Simulation summary

Calculations on Gd₆WO₁₂ [R3̄, no. 148] (600 K) with r²SCAN yield a frequency ω at which the normalized cumulative κ_L of 100 nm grains reaches 50% of 57 cm⁻¹ and a frequency ω at which the normalized cumulative κ_L of 100 nm grains reaches 90% of 284 cm⁻¹. Calculations on Ge₃SeS₂ [P2₁/m, no. 11] (600 K) with r2SCAN+rVV10 yield an ω at 50% κ_ph accumulation of 58 cm⁻¹ and an ω at 90% κ_ph accumulation of 109 cm⁻¹. Calculations on cooperite (PtS) (under biaxial strain of -3% in the (100) plane) with PBEsol yield a frequency of the lowest Γ-point optical mode (negative values denote imaginary frequencies) of 107.3 cm⁻¹. With r2SCAN+D3(BJ), we obtain for In₂Ga₂PSb₃ [Cm, no. 8] an enthalpy of formation of -0.24 eV atom⁻¹.